Simulation summary

r2SCAN run on BaGeAs2O8 [C2/m, #12] finished: atomic volume = 14 Å³/atom
r2SCAN run on ScNiCuSi2 [I-4m2, #119] finished: average interband contribution to Im(ε) in the 800–2500 nm range = 25
SOGGA run on MnCo [Pmma], at 8 GPa (remark: without LO-TO splitting) finished: ω_max(Γ) = 349 1/cm
vdW-DF2 run on Pt5NiGeSi2 [I-4m2, #119] finished: calculated band gap = 0.0 eV
r²SCAN with HSE06 band edges run on wurtsalt ZnZrN2 [P3m1, #156], cobalt dopant on a zirconium site (CoZr), assuming phase equilibrium with the bulk decomposition products finished: formation energy at the VBM for charge state -3 = 8.92 eV
r2SCAN run on Ti3ReNi2 [P4/mmm, #123], under uniaxial strain of +1.5% in the [100] direction finished: c lattice constant = 8.708 Å, ρ_calc = 8.826 g/cm3, mean distance to the closest neighbouring atom = 2.616 Å, shortest bond length from Ni to its first coordination sphere = 2.586 Å, longest Ni bond length in the first coordination shell = 3.137 Å, ⟨ε_⊥⟩ = -0.533 %
r2SCAN run on KCr5S8 [C2/m], at 300 K finished: wavenumber below which vibrational modes carry 50% of the heat current = 105 1/cm, wavenumber below which vibrational modes carry 90% of the heat current = 204 1/cm
r²SCAN+rVV10 run on Ca3InAs3 [Pnma, #62] finished: atomic volume = 26 Å³/atom
revPBE run on beta-pyrochlore CsOs2O6 finished: cell parameter a = 10.305 Å; vs observed: a = 10.149 Å (β-pyrochlore)
HSE06 run on Ta3N5 [Cmcm] finished: calculated band gap = 2.3 eV
r²SCANh run on NaCaHf2Ta4O12 [Pmmm] finished: calculated band gap = 0.9 eV
r²SCAN+rVV10 run on RaSr3Cl8 [I4/mmm, #139] finished: electric field gradient (EFG) V_zz at radium nuclei = 0.014 ×10²¹ V/m², EFG asymmetry (Ra) = 0.00, electric field gradient (EFG) V_zz at chlorine nuclei = -1.49 ×10²¹ V/m², EFG asymmetry (Cl) = 0.19, magnitude of C_Q(Cl) = 2.94 MHz, highest NQR transition frequency for Cl = 1.48 MHz
r²SCAN with HSE06 band edges run on ordered Cd0.5Zn0.5S [Pmc2_1, #26], cadmium-site vacancy (VCd) (remark: further charges may be stable) finished: no. of unpaired electrons for defect charge +2 = 0.00, no. of unpaired electrons for defect charge -1 = 1, no. of unpaired electrons for defect charge -2 = 0.00
r²SCAN+U run on K2FeCl2F2 [C2/m, #12] finished: electric field gradient (EFG) V_zz at chlorine nuclei = -3.88 ×10²¹ V/m², EFG asymmetry (Cl) = 0.66, magnitude of C_Q(Cl) = 7.67 MHz, highest NQR transition frequency for Cl = 4.10 MHz, electric field gradient (EFG) V_zz at fluorine nuclei = 5.59 ×10²¹ V/m², EFG asymmetry (F) = 0.13
r2SCAN run on Zr2In3 [Fdd2, #43] finished: L* value = 76, CIE a* = 2, color parameter b* = 1, C* = 2
r2SCAN run on Rh2PdAl [I4/mmm, #139] finished: e-ph resistivity at room temperature (I ∥ ab) = 47.17 uOhm cm, phonon-limited resistivity along the c axis at room temperature = 61.05 uOhm cm, λ_ep = 0.910, electron mean free path at room temperature = 2.278 nm